First-principles data

[HSE06 with r2SCAN's spin-orbit shift] vertical MoS2/WSe2 heterostructure of monolayers: computed lower sheet's gap = 1.72 eV, computed upper sheet's gap = 2.07 eV